{"formula": "1L-PtSe2 on a Ga(010) electrode", "xc": "r²SCAN+rVV10", "unrelaxed work of separation W_sep [J m⁻²]": 0.878, "interfacial spacing [Å]": 2.38, "contact work function [eV]": 4.87, "vacuum level shift on adding the 2D layer [eV]": -0.0196}
{"formula": "monolayer PbI2 on NiAl(110)", "xc": "r²SCAN+rVV10", "unrelaxed work of separation W_sep [J m⁻²]": 0.237, "interfacial spacing [Å]": 3.70, "contact work function [eV]": 4.88, "vacuum level shift on adding the 2D layer [eV]": -0.289}
{"formula": "1L-GaTe on a Sc(10-10) electrode", "xc": "r²SCAN+rVV10", "remark": "the sheet didn't stay whole", "unrelaxed work of separation W_sep [J m⁻²]": 4.56, "interfacial spacing [Å]": 1.11, "contact work function [eV]": 3.66, "vacuum level shift on adding the 2D layer [eV]": 1.04}
{"formula": "1L-PdSe2 on an Al(111) electrode", "xc": "r²SCAN+rVV10", "remark": "the sheet didn't stay whole", "unrelaxed work of separation W_sep [J m⁻²]": 1.961, "interfacial spacing [Å]": 2.261, "contact work function [eV]": 4.122, "vacuum level shift on adding the 2D layer [eV]": 0.948}
{"formula": "monolayer PdS2 on Tl(0001)", "xc": "r²SCAN+rVV10", "unrelaxed work of separation W_sep [J m⁻²]": 0.524, "interfacial spacing [Å]": 2.793, "contact work function [eV]": 3.605, "vacuum level shift on adding the 2D layer [eV]": 0.780}
{"formula": "monolayer TiS3 on Pb(110)", "xc": "r²SCAN+rVV10", "unrelaxed work of separation W_sep [J m⁻²]": 0.504, "interfacial spacing [Å]": 2.92, "contact work function [eV]": 3.79, "vacuum level shift on adding the 2D layer [eV]": 1.13}
{"formula": "1L-SnS on an Al(110) electrode", "xc": "r²SCAN+rVV10", "unrelaxed work of separation W_sep [J m⁻²]": 0.850, "interfacial spacing [Å]": 2.336, "contact work function [eV]": 4.120, "vacuum level shift on adding the 2D layer [eV]": -0.266}
{"formula": "1L-PtS2 on an Ag(111) electrode", "xc": "r²SCAN+rVV10", "unrelaxed work of separation W_sep [J m⁻²]": 0.887, "interfacial spacing [Å]": 2.47, "contact work function [eV]": 4.35, "vacuum level shift on adding the 2D layer [eV]": 0.660}
{"formula": "1L-WSSe (Se side down) on a Cu(111) electrode", "xc": "r²SCAN+rVV10", "unrelaxed work of separation W_sep [J m⁻²]": 0.731, "interfacial spacing [Å]": 2.599, "contact work function [eV]": 5.040, "vacuum level shift on adding the 2D layer [eV]": -0.271}
{"formula": "1L-Bi2Te3 on a PdTe2 electrode", "xc": "r²SCAN+rVV10", "unrelaxed work of separation W_sep [J m⁻²]": 0.281, "interfacial spacing [Å]": 3.37, "contact work function [eV]": 4.79, "vacuum level shift on adding the 2D layer [eV]": -0.144}
{"formula": "1L-MoSi2N4 on an As(01-12) electrode", "xc": "r²SCAN+rVV10", "unrelaxed work of separation W_sep [J m⁻²]": 0.320, "interfacial spacing [Å]": 3.377, "contact work function [eV]": 4.443, "vacuum level shift on adding the 2D layer [eV]": -0.181}
{"formula": "1L-GaSe on a NbSe2 electrode", "xc": "r²SCAN+rVV10", "unrelaxed work of separation W_sep [J m⁻²]": 0.254, "interfacial spacing [Å]": 3.44, "contact work function [eV]": 5.79, "vacuum level shift on adding the 2D layer [eV]": -0.344}
{"formula": "1L-WSe2 on a Ca2N electrode", "xc": "r²SCAN+rVV10", "unrelaxed work of separation W_sep [J m⁻²]": 1.38, "interfacial spacing [Å]": 2.69, "contact work function [eV]": 3.58, "vacuum level shift on adding the 2D layer [eV]": 0.650}
{"formula": "1L-PbI2 on a Pt(100) electrode", "xc": "r²SCAN+rVV10", "remark": "the sheet didn't stay whole", "unrelaxed work of separation W_sep [J m⁻²]": 1.653, "interfacial spacing [Å]": 2.358, "contact work function [eV]": 5.798, "vacuum level shift on adding the 2D layer [eV]": -0.768}
{"formula": "1L-phosphorene on a Cu(111) electrode", "xc": "r²SCAN+rVV10", "unrelaxed work of separation W_sep [J m⁻²]": 1.46, "interfacial spacing [Å]": 2.17, "contact work function [eV]": 4.95, "vacuum level shift on adding the 2D layer [eV]": -0.317}